[PET-OMat-S (machine-learned potential)] CuRh5Al9 (R3): cell volume (hexagonal axes) = 699.8 Å³, number of atoms in the cell = 45
[r2SCAN+rVV10] NiTa2Se7 (C2/m): cell volume = 864.0 Å³, number of formula units Z = 4, volume per atom = 21.60 Å³
[MACE-MPA-0 (machine-learned potential)] ZrScAu2 (P4mm): cell volume = 80.17 Å³, number of atoms in the cell = 4
[HSE12s] HfNb3AuIn (P1): cell volume = 226.2 Å³, number of atoms in the cell = 12
[r2SCAN+D3(BJ)-ATM] Sn3GeO8 (P-4m2): cell volume = 153.0 Å³, number of formula units Z = 1
[GGA-PBEsol] TaMn2 (P63/mmc): cell volume = 152.1 Å³, number of atoms in the cell = 12
[r2SCAN+rVV10] KLiMnTe2 (I-4m2): cell volume = 289.0 Å³, number of formula units Z = 2
[r²SCAN] Fe2Pd5 (C2/c): cell volume (28 atoms) = 402.9 Å³, volume per atom = 14.39 Å³
[r2SCAN+U] Fr2BiCu3F11 (Cm): cell volume (34 atoms) = 596.4 Å³
[GGA-PBEsol] titanium disilicide (Fm-3m): cell volume = 202.6 Å³, number of formula units Z = 4, volume per atom = 16.88 Å³
[GGA-PBEsol] FeBi2 (Pnnm) (remark: doubtful: it relaxed to a cell whose proportions differ from the given one's by over 8%): cell volume = 135.5 Å³, number of formula units Z = 2
[r2SCAN+rVV10] Cs2KGaSb2 (Ibam): cell volume (24 atoms) = 961.7 Å³, volume per atom = 40.07 Å³